Simulation summary

According to r2SCAN+rVV10, La2SbP (R-3m) has a density of states at the Fermi energy of 0.082 per eV per atom. According to DFT (r2SCAN), LaY2Al (Amm2) has a density of states at the Fermi energy of 1.05 per eV per atom. At the DFT (r2SCAN) level, Ti5Co4Zn (P4/mmm) shows a density of states at the Fermi energy of 0.61 per eV per atom. According to DFT (r2SCAN), LaScCu2 (P4/mmm) has a density of states at the Fermi energy of 0.75 per eV per atom. According to DFT (r2SCAN), Ca3LaZn8 (R3m) has a density of states at the Fermi energy of 0.49 per eV per atom. According to DFT (r2SCAN), NiCuBi2 (P-3m1) has a density of states at the Fermi energy of 0.39 per eV per atom. At the DFT (r2SCAN) level, Y2Ag5Zn12 (R-3m) shows a density of states at the Fermi energy of 0.35 per eV per atom. At the DFT (r2SCAN) level, Y2RhSn (P21/m) shows a density of states at the Fermi energy of 0.42 per eV per atom. At the DFT (r2SCAN) level, IrPtZn2 (P4/mmm) shows a density of states at the Fermi energy of 0.28 per eV per atom. According to DFT (r2SCAN), Ag4InF8 (R-3m) has a density of states at the Fermi energy of 0.43 per eV per atom. According to r2SCAN+rVV10, Y8NTe3S3 (R-3m) has a density of states at the Fermi energy of 0.36 per eV per atom. According to DFT (r2SCAN), Ta6Mo5Si (Immm) has a density of states at the Fermi energy of 0.51 per eV per atom. According to DFT (r2SCAN), Ag4ZnSn (P4/mmm) has a density of states at the Fermi energy of 0.25 per eV per atom. According to DFT (r2SCAN), TaW7 (P4/mmm) has a density of states at the Fermi energy of 0.31 per eV per atom. At the r2SCAN+rVV10 level, ordered HgTe0.8S0.2 (R3m) shows a density of states at the Fermi energy of 0.024 per eV per atom. According to DFT (r2SCAN), Y2Co2GeSiC (Cm) has a density of states at the Fermi energy of 0.49 per eV per atom. According to DFT (r2SCAN), SrLaPt2P2 (P63/mmc) has a density of states at the Fermi energy of 0.21 per eV per atom. At the DFT (r2SCAN) level, LaY2MgAu4 (R-3m) shows a density of states at the Fermi energy of 0.62 per eV per atom. According to DFT (r2SCAN), Au3In2Sb2 (C2/m) has a density of states at the Fermi energy of 0.37 per eV per atom. At the DFT (r2SCAN) level, Fe3Pd12Ag (P4/mmm) shows a density of states at the Fermi energy of 0.68 per eV per atom. At the DFT (r2SCAN) level, ScMgSb (P4/nmm) shows a density of states at the Fermi energy of 0.51 per eV per atom. At the DFT (r2SCAN) level, NiPt2B (Pnma) shows a density of states at the Fermi energy of 0.58 per eV per atom. At the DFT (r2SCAN) level, Mo9Se11 (P63/m) shows a density of states at the Fermi energy of 0.45 per eV per atom. According to DFT (r2SCAN), L11 PdPt (R-3m) has a density of states at the Fermi energy of 1.80 per eV per atom.